Simulation summary

Measurements on MnSO4 (Cmcm) find a density of 3.46 g/cm³ (α, X-ray density, from lattice constants). We ran GGA-PBE on MnSO4 (Cmcm) and found that its density is 3.32 g/cm3, its decomposition energy ΔE_d (compound minus competing phases) is -47 meV/atom and its cohesion energy is 4.64 eV atom⁻¹. We ran r²SCAN+rVV10 on La2NiIrSi2 (Imm2) and found that its density is 7.75 g/cm3, its decomposition energy ΔE_d (compound minus competing phases) is 42 meV/atom, its cohesion energy is 5.96 eV atom⁻¹ and its N(E_F) is 0.71 per eV per atom. We ran r²SCAN+rVV10 on MoP3S2 (P2/m) and found that its density is 3.47 g/cm3, its decomposition energy ΔE_d (compound minus competing phases) is 53 meV/atom and its cohesion energy is 4.24 eV atom⁻¹. When LiMo2O4 (P-1) is calculated with r²SCAN, the density is 5.82 g/cm3, the decomposition energy ΔE_d (compound minus competing phases) is 29 meV/atom and the cohesion energy is 5.54 eV atom⁻¹. We ran r²SCAN on palmierite-type Sr3V2O8 and found that its density is 4.48 g/cm3, its decomposition energy ΔE_d (compound minus competing phases) is -101 meV/atom and its cohesion energy is 6.01 eV atom⁻¹. We ran r²SCAN on Ag4IrO4 (I422) and found that its density is 8.80 g/cm3, its decomposition energy ΔE_d (compound minus competing phases) is 145 meV/atom, its cohesion energy is 3.60 eV atom⁻¹ and its N(E_F) is 0.17 per eV per atom. When Ni2Te3O8 (C2/c) is calculated with r²SCAN+rVV10, the density is 5.83 g/cm3, the decomposition energy ΔE_d (compound minus competing phases) is -29 meV/atom and the cohesion energy is 4.27 eV atom⁻¹. When Pb2MoO5 (C2/m) is measured, the density is 7.1 g/cm³ (single crystal). We ran r²SCAN on Pb2MoO5 (C2/m) and found that its density is 7.01 g/cm3, its decomposition energy ΔE_d (compound minus competing phases) is -4 meV/atom and its cohesion energy is 4.98 eV atom⁻¹.